Computed values

- Ir3RhSi4 [No. 6]: r2SCAN energy above hull 0.0 meV/atom, cohesive energy 6.45 eV/atom, states at Fermi level 0.18 per eV per atom, unenhanced Sommerfeld coefficient 3.36 mJ/(mol K²), density 11.77 g/cm³, formation energy with spin-orbit coupling -0.748 eV/atom
- PbSbTi4 [No. 187]: PBEsol+DMFT electronic heat capacity coefficient γ 28.458 mJ/(mol K²)
- Ba3Ti2O7 [Fmm2]: harmonic phonons in HSE06 (as a correction to r2SCAN's) vibrational entropy at 298 K by HSE06 277 J/(mol K), harmonic heat capacity at 298 K by HSE06 246 J/(mol K), ratio of the lowest phonon gap's upper edge to its lower (1 if there is no gap) by HSE06 1.05, highest phonon at Γ without the LO shift by HSE06 631 cm⁻¹, most imaginary phonon (negative, or 0 if there is none) by HSE06 0 cm⁻¹, lowest optical phonon at Γ (negative if imaginary) by HSE06 79 cm⁻¹
- BaF6PdSr [No. 41]: r2SCAN isochoric heat capacity (50 K) 53.1 J/(mol K), isochoric heat capacity (100 K) 117.0 J/(mol K), isochoric heat capacity (200 K) 177.3 J/(mol K), isochoric heat capacity (298 K) 199.8 J/(mol K), isochoric heat capacity (600 K) 217.8 J/(mol K), isochoric heat capacity (1000 K) 222.3 J/(mol K)